Computed values

formula & symmetry & functional & result \\
\hline
AgLi₄I₅ & I4/mmm, tetragonal & vdW-DF-cx & cell volume 530.9 Å³; number of formula units Z 2 \\
NiCo₂ & Pnma, orthorhombic & r2SCAN meta-GGA & cell volume 127.7 Å³; number of atoms in the cell 12 \\
Ir₂ZrHfCa & I-4m2, tetragonal & DFT-LDA & cell volume (10 atoms) 210.6 Å³; volume per atom 21.06 Å³ \\
FeB & Pnma, orthorhombic & CHGNet 0.3.0 (machine-learned potential) & cell volume 63.94 Å³; number of formula units Z 4; volume per atom 7.992 Å³ \\
Ba2ScCAs & P-6m2 & GGA-PBE & cell volume (Z = 1) 152.1 Å³; volume per atom 30.42 Å³ \\
Pt₂ScLaO₈ & P-1, triclinic & GGA-PBEsol & cell volume 162.4 Å³; number of formula units Z 1; volume per atom 13.53 Å³ \\
WC-type MoP & - & GGA-PBEsol & cell volume (2 atoms) 28.24 Å³; volume per atom 14.12 Å³ \\
Ag2CO3 & P3 & PBE+D3 & cell volume (Z = 3) 235.3 Å³ \\
AuHf₃N & Pm-3m, cubic & GGA-PBE & cell volume 85.80 Å³; number of formula units Z 1; volume per atom 17.16 Å³ \\
rutile SnO2 & P42/mnm & optB86b-vdW & cell volume (Z = 2) 73.98 Å³ \\
VBr₃ & C2/m, monoclinic & r2SCAN+U+rVV10 & cell volume (Z = 4) 442.7 Å³ \\
Mg₉Ge₂S₈ & R3m, rhombohedral & r2SCAN meta-GGA & cell volume (hexagonal axes) 1301 Å³; number of formula units Z 3; volume per atom 22.83 Å³ \\
KAlTe2 & Fdd2 & r2SCAN+rVV10 & cell volume 1133 Å³; number of atoms in the cell 32 \\
NiAs-type PdTe & - & GGA-PBEsol & cell volume (4 atoms) 84.08 Å³ \\
FeAgSe₂ & P-4m2, tetragonal & r2SCAN+rVV10 & cell volume (4 atoms) 94.44 Å³ \\
Ag₂Cl₃ & R-3c, rhombohedral & SevenNet-0 (machine-learned potential) & cell volume (hexagonal axes, 30 atoms) 709.7 Å³ \\
CaBaNH & P6₃mc, hexagonal & TM & cell volume (8 atoms) 152.9 Å³ \\
AsTaO₄ & Pc, monoclinic & MACE-MPA-0 (machine-learned potential) & cell volume (Z = 2) 161.6 Å³ \\
ScHf4Rh5 & P4/mmm & PET-MAD-S 1.6 (machine-learned potential) & cell volume (10 atoms) 172.7 Å³ \\
ZnTe & F-43m & r2SCAN+rVV10, at 300 K with vibrations & cell volume 226.9 Å³; number of formula units Z 4; volume per atom 28.36 Å³ \\
PdAg3 & Pm-3m & r2SCAN+SOC & cell volume (4 atoms) 66.40 Å³ \\
FeV₅ & Cmmm, orthorhombic & HSE06 hybrid DFT & cell volume 148.0 Å³; number of formula units Z 2 \\
GaRbH₂ & Pnma, orthorhombic & r2SCAN meta-GGA & cell volume (16 atoms) 317.0 Å³ \\
Ge₂SbSe₃ & P2₁/m, monoclinic & r2SCAN+rVV10 & cell volume (12 atoms) 310.5 Å³; volume per atom 25.87 Å³ \\
PdCs₂C₂ & P-3m1, trigonal & GGA-PBEsol & cell volume (Z = 1) 141.8 Å³; volume per atom 28.37 Å³ \\
Cd₃Y & Fm-3m, cubic & r2SCAN meta-GGA & cell volume 362.6 Å³; number of formula units Z 4 \\
InGaAl2N4 & I-4 & optB86b-vdW & cell volume 191.1 Å³; number of formula units Z 2 \\
Cs2HgCl4 & Pnma & r2SCAN meta-GGA & cell volume 1026 Å³; number of atoms in the cell 28; volume per atom 36.63 Å³ \\
Mg₃O₂Se & Immm, orthorhombic & SevenNet-0 (machine-learned potential) & cell volume (Z = 2) 164.2 Å³ \\
RuSrO₃ & Imma, orthorhombic & CHGNet 0.3.0 (machine-learned potential) & cell volume (20 atoms) 251.1 Å³; volume per atom 12.56 Å³ \\
LuSc3N4 & P-6m2 & MS-B86bl & cell volume 114.5 Å³; number of atoms in the cell 8 \\
WLiCsO₄ & I-4, tetragonal & GGA-PBE & cell volume 319.5 Å³; number of atoms in the cell 14; volume per atom 22.82 Å³ \\